Simulation summary

Cu3YO6 (space group C2/c, monoclinic) | r2SCAN meta-GGA | unit-cell volume 456.0 Å³ | number of atoms in the cell 40
Fe (space group Fm-3m, cubic) | AM05 | unit cell volume 39.35 Å³ | number of atoms in the cell 4
NbTe2 (space group P63/mmc, hexagonal) | r²SCAN+D3(BJ) | conventional cell volume (12 atoms) 317.2 Å³
HfURb2S6 (space group R-3m, rhombohedral) | r²SCAN+rVV10 | unit-cell volume (hexagonal axes) 1639 Å³ | number of formula units Z 6
CuPS3 (space group P42/mnm, tetragonal) | DFT (PBEsol) | volume of the unit cell (Z = 4) 407.6 Å³
Al6MoZr (space group P4/mmm, tetragonal) | r2SCAN meta-GGA | unit cell volume 128.1 Å³ | number of formula units Z 1
Ga2Co2Ir2FeHf (space group P-4m2, tetragonal) | PET-OMat-S (machine-learned potential) (remark: doubtful: it relaxed to a cell whose proportions differ from the given one's by over 8%) | unit cell volume (8 atoms) 111.7 Å³ | volume per atom 13.97 Å³
MoVKO6 (space group Cc, monoclinic) | r2SCAN meta-GGA | unit cell volume 533.2 Å³ | number of formula units Z 4
VNbN2 (space group Imm2, orthorhombic) | vdW-DF | cell volume V (8 atoms) 81.73 Å³
TiZrN2 (space group R-3m, rhombohedral) | MACE-MPA-0 (machine-learned potential) | cell volume (hexagonal axes) 261.9 Å³ | number of formula units Z 6
cubic perovskite TiBaO3 | PW91 | unit cell volume (Z = 1) 64.85 Å³
YSi2 (space group P6/mmm) | r²SCAN+rVV10 | conventional cell volume (Z = 1) 56.99 Å³ | volume per atom 19.00 Å³
In6AuPd2Rh2 (space group P4/mmm, tetragonal) | DFT (PBE) | unit-cell volume (Z = 1) 213.4 Å³
MgLi2TiS4 (space group I-42m) | r2SCAN meta-GGA | cell volume (Z = 2) 342.7 Å³ | volume per atom 21.42 Å³
Zn4S3Te (space group R3m) | HSE06 hybrid DFT | unit-cell volume (hexagonal axes, 24 atoms) 529.8 Å³
Ni2Mn2H (space group Cmce, orthorhombic) | r2SCAN meta-GGA | volume of the unit cell (20 atoms) 206.4 Å³